First-principles data

According to SevenNet-0 (machine-learned potential), IrNiCo₈ [No. 156] has a formation energy of 0.04 eV/atom.
At the rSCAN level, KFr₃Br₄ [No. 65] (remark: doubtful: it includes the strain energy of another functional's geometry) shows a formation energy of -1.97 eV/atom.
At the r2SCAN level, AgBe2AlO4 [R-3m] shows a formation energy of -2.56 eV/atom.
At the HSE06 level, WSc₇Bi₇Sr₁₆BaO₄₈ [No. 2] shows a formation energy of -2.48 eV/atom.